Simulation summary

- Cs<sub>2</sub>KNa<sub>3</sub>As<sub>2</sub> (R-3m), temperature: 300: PET-OMAD, anharmonic (SCPH), at 300 K (on a structure that the potential relaxed and DFT didn't) equilibrium volume at room temperature (SCPH, MLIP) 39.67 A^3/atom
- RbNaNiF<sub>6</sub> (R3m), temperature: 300: PET-OMat, anharmonic (SCPH), at 300 K (on a structure that the potential relaxed and DFT didn't) equilibrium volume at room temperature (SCPH, MLIP) 17.46 A^3/atom